DFT results

[r2SCAN+rVV10] CuP4Se3Cl in No. 14: intralayer electron effective mass = 3.3 m₀, conduction-band density-of-states effective mass = 4.7 m₀, electron effective density of states (Nc) at 300 K = 2.5e+20 cm⁻³, ΔE to next CB = 0.00 eV, mh = 2.5 m₀, intralayer hole effective mass = 2.4 m₀